{"compound": "Ga2PAs", "space_group": "R3m", "method": "GFN1-xTB (tight binding)", "unit-cell volume (hexagonal axes) [Å³]": 556.6, "number of formula units Z": 6, "volume per atom [Å³]": 23.19}
{"compound": "InCuAl2O4", "space_group": "P-6m2", "method": "MACE-MPA-0 (machine-learned potential)", "unit-cell volume [Å³]": 91.48, "number of formula units Z": 1, "volume per atom [Å³]": 11.44}
{"compound": "NaMg15Hf15CrB64", "space_group": "P6/mmm", "method": "r²SCAN", "unit-cell volume (96 atoms) [Å³]": 940.8}
{"compound": "Mn7Fe16O32", "space_group": "P-1", "method": "r2SCAN+U", "unit-cell volume (55 atoms) [Å³]": 611.6, "volume per atom [Å³]": 11.12}
{"compound": "HfZr2VS8", "space_group": "C222", "method": "MACE-MPA-0 (machine-learned potential)", "unit-cell volume (24 atoms) [Å³]": 550.5, "volume per atom [Å³]": 22.94}
{"compound": "LiNiRhGa4", "space_group": "P4/mmm", "method": "r²SCAN", "unit-cell volume [Å³]": 98.49, "number of formula units Z": 1}
{"compound": "PtCd3Se3Te", "space_group": "P4/mmm", "method": "GGA-PBEsol", "unit-cell volume [Å³]": 174.9, "number of atoms in the cell": 8}
{"compound": "AgCuHgGeSe4", "space_group": "Ama2", "method": "GGA-PBEsol", "unit-cell volume (Z = 4) [Å³]": 781.7}